UCrC₂ (Pnma, #62) was studied in r2SCAN meta-GGA, where its average Bader volume of U equals 15.8 Å^3, its average Bader volume of Cr equals 9.0 Å^3 and its average Bader volume of C equals 11.0 Å^3.
alpha-sodium disilicate was studied in r2SCAN meta-GGA, where its average Bader volume of Na equals 8.8 Å^3, its average Bader volume of Si equals 2.8 Å^3 and its average Bader volume of O equals 19.1 Å^3.
Mo2CrSi (Ama2) was studied in r2SCAN meta-GGA, where its average Bader volume of Mo equals 14.7 Å^3, its average Bader volume of Cr equals 10.8 Å^3 and its average Bader volume of Si equals 14.6 Å^3.
La₄IrIn (C2/c, #15) was studied in r2SCAN meta-GGA, where its average Bader volume of La equals 29.8 Å^3, its average Bader volume of Ir equals 28.1 Å^3 and its average Bader volume of In equals 42.2 Å^3.
Within r2SCAN meta-GGA, CoNi₂InB (P4/mmm, #123) is found to have an average Bader volume of Co of 11.6 Å^3, an average Bader volume of Ni of 11.7 Å^3, an average Bader volume of In of 15.7 Å^3 and an average Bader volume of B of 7.5 Å^3.
NbVSe4 (P-6m2) was studied in r²SCAN+rVV10, where its average Bader volume of Nb equals 13.6 Å^3, its average Bader volume of V equals 10.1 Å^3 and its average Bader volume of Se equals 26.5 Å^3.
Within r2SCAN meta-GGA, Hf₃NiIr₂ZnGa₂ (Amm2, #38) is found to have an average Bader volume of Hf of 13.1 Å^3, an average Bader volume of Ni of 15.2 Å^3, an average Bader volume of Ir of 23.2 Å^3, an average Bader volume of Zn of 14.5 Å^3 and an average Bader volume of Ga of 15.3 Å^3.
Sc₄CBr₄Cl (C2/m, #12) was studied in r²SCAN+rVV10, where its average Bader volume of Sc equals 11.2 Å^3, its average Bader volume of C equals 19.4 Å^3, its average Bader volume of Br equals 30.8 Å^3 and its average Bader volume of Cl equals 27.5 Å^3.
Ca6Ga2Bi (Immm) was studied in r2SCAN meta-GGA, where its average Bader volume of Ca equals 19.4 Å^3, its average Bader volume of Ga equals 47.4 Å^3 and its average Bader volume of Bi equals 64.3 Å^3.
CrGeRuO₆ (P4₂nm, #102) was studied in r²SCAN+U, where its average Bader volume of Cr equals 7.4 Å^3, its average Bader volume of Ge equals 6.0 Å^3, its average Bader volume of Ru equals 9.9 Å^3 and its average Bader volume of O equals 11.1 Å^3.
Within r²SCAN+rVV10, rhenium pentabromide (ReBr₅) (P1̄, #2) is found to have an average Bader volume of Re of 14.4 Å^3 and an average Bader volume of Br of 31.2 Å^3.
Within r2SCAN meta-GGA, LiCaYS3 (C2/m) is found to have an average Bader volume of Li of 3.7 Å^3, an average Bader volume of Ca of 13.9 Å^3, an average Bader volume of Y of 14.1 Å^3 and an average Bader volume of S of 31.9 Å^3.